First-principles data

Compound; Space group; Functional; Remark; Total magnetic moment per formula unit [μB]
Mo6Co6C; Fd-3m; PBE; -; 1.6
PbTlF3; Pna21; r²SCAN+rVV10; -; 0.00
FeCoNi2; Pmmm; r2SCAN; another spin order may be lower; 6.08
Y2Ge2O7; P41212; r2SCAN; -; 0.00
Au3InBi2; P3m1; PBE; -; 0.00
RuLiO3; R-3; r2SCAN; -; 0.00
PrCrO3; Pnma; r²SCAN+rVV10; 4f moments left out; 0.00
ZrFeGe2; Pbam; r2SCAN; -; 0.00
Mg2CdO3; P-3m1; r2SCAN; -; 0.00
Sr2TaNb4O9; P4/mmm; r2SCAN; -; 0.00
Mg11Zn4TiS16; I-42m; r2SCAN; the magnetic order is undecided; 2.00
AlNa5KAs3; C2/m; r2SCAN; -; 0.00
HfTiSi; P-62m; PBE; -; 0.00
Mo2Ra3O9; R-3c; r2SCAN; -; 0.00
In7AsP6; I-4m2; r²SCAN+rVV10; -; 0.00
Be3H4F2; P1; r2SCAN; -; 0.00